Within DFT-r2SCAN, ScAu2Sn (Fm-3m) is found to have a reflectance at 450 nm of 52 %, a reflectance at 550 nm of 63 %, a reflectance at 633 nm of 66 % and a reflectance at 650 nm of 66 %.